Computed values

Ag2AuPS4 [Fmm2] was studied in r2SCAN, where its largest electrons' part of the Pockels coefficient equals 2.95 pm/V.